First-principles data

PET-OMAD, anharmonic (SCPH), on a structure that the potential relaxed and DFT didn't predicts that cubic yttrium mercury sulfide (Y₂HgS₄) [Fd3̄m] (temperature: 300) has a lowest static phonon frequency in the supercell at 300 K (SCPH, machine-learned potential) of 33 cm^-1, a SCPH static frequency of the lowest cell-doubling phonon at 300 K with an MLIP of 33 cm^-1, a lowest static optical phonon frequency at Γ, if that mode is polar (SCPH, ML potential, 300 K) of 53 cm^-1, a F_vib(300 K, SCPH, MLIP) of -23.0 meV atom⁻¹ and a dynamical stabilization temperature (SCPH, machine-learned potential) of 0.0 K.